Computed values

When Sn₂TiS₃Te₃ (space group P3m1, No. 156) is calculated with PBEsol+DMFT, the coefficient of the T-linear term in the electronic heat capacity is 6.714 mJ/(mol K²).

We ran r2SCAN+rVV10 on Rb2IrBrCl5 (space group I4mm) and found that its energy above the ground-state hull is 4 meV atom⁻¹, its cohesive energy Ec is 3.37 eV per atom, its DOS at the Fermi level is 0.66 per eV per atom, its unrenormalized Sommerfeld coefficient γ0 is 13.95 mJ/(mol K²), its crystal density is 4.29 g/cm3 and its DFT+SOC formation energy is -1.469 eV per atom.

We ran DFT-r2SCAN on Hf₃CoIrCuAl₃ (space group P6̄, No. 174) and found that its energy above the ground-state hull is 3 meV atom⁻¹, its cohesive energy Ec is 5.73 eV per atom, its DOS at the Fermi level is 0.21 per eV per atom, its unrenormalized Sommerfeld coefficient γ0 is 4.50 mJ/(mol K²), its crystal density is 10.66 g/cm3 and its DFT+SOC formation energy is -0.669 eV per atom.

We ran PBEsol+DMFT on Hf2CoN (space group Cmcm) (-2.4% uniaxial strain along [010]) and found that its coefficient of the T-linear term in the electronic heat capacity is 8.052 mJ/(mol K²).